Computed values

V6GeSi (space group Pm-3) / PBEsol / theoretical band gap 0.00 eV
CsNdIr4Si4 (space group P4/mmm) / r2SCAN / shear modulus 53 GPa / Young's modulus 130 GPa
Cu2TeCl6, neutral vacant Te site (Vac_Te) in a sheet, 36-site supercell, all Δμ = 0 relative to the elemental phases / r2SCAN / formation energy 0.14 eV
Co2Pd (space group P-3m1) / r2SCAN / interband ε2 (0.5 eV) 80 / interband ε2 (0.75 eV) 61 / interband ε2 (1 eV) 57 / interband ε2 (1.25 eV) 47 / interband ε2 (1.5 eV) 38 / interband ε2 (2 eV) 20
Pm5Sm3N8 (space group R-3m, rhombohedral) / r2SCAN / mean electron effective mass 0.13 m_e
La3Si3Cl2 (space group C2/m, monoclinic) / r2SCAN + spin-orbit coupling (remark: The undoped crystal's own electrons and holes change the coefficient by 10 μV/K or more up to 10²¹ per cm³ at 300 K, up to 10²¹ at 600 K and up to 10²¹ at 900 K, and the second set's often at heavier doping and lower temperature too. Those values, of which some even have their sign reversed, hang on the overlap, and on giving electrons and holes the same relaxation time. r2SCAN can close a real gap. HSE06 gives these bands no gap) / undoped Seebeck coefficient (third, 300 K) 17 μV/K / undoped Seebeck coefficient (third, 600 K) 14 μV/K / undoped Seebeck coefficient (third, 900 K) 5 μV/K
SrMg2SnSi (space group I4mm) / r2SCAN / formation energy -0.42 eV/atom
potassium hexachlorotellurate(IV) (space group P2_1/c, monoclinic), hole-type charge carriers / r2SCAN + spin-orbit coupling / Seebeck coefficient at 900 K (doping 1e+18 per cm³) 767 μV/K / Seebeck coefficient at 900 K (doping 1e+19 per cm³) 568 μV/K / Seebeck coefficient at 900 K (doping 1e+20 per cm³) 370 μV/K / Seebeck coefficient at 900 K (doping 1e+21 per cm³) 168 μV/K
TiVGa (space group P6_3/mmc, hexagonal) / PBEsol / formation energy -0.35 eV/atom
Co8O2(TeO6)(AsO4)2 (space group P2_1/c, monoclinic) / r2SCAN+U / electron mass (at 3° from c) 0.49 m_e / electron mass (along b) 0.55 m_e / electron mass (at 3° from the normal to the bc plane) 0.70 m_e
Nb3AlC2 (space group P6_3/mmc, hexagonal) / r2SCAN+rVV10 / elongation of the equilibrium shape 1.14 / flatness of the equilibrium shape 1 / share of the equilibrium shape on its main form of face 41 % / mean surface energy of the equilibrium shape 2.63 J/m² / formation energy of a 5 nm particle -0.374 eV per atom / sphericity of the equilibrium shape 0.93
Ir2ZrGe (space group Cmcm, orthorhombic) / r2SCAN / shear modulus 67.0 GPa / Young's modulus 183 GPa / Poisson ratio 0.36 / density 14 g/cm³ / hydrostatic bulk modulus 217 GPa / universal anisotropy index 3.2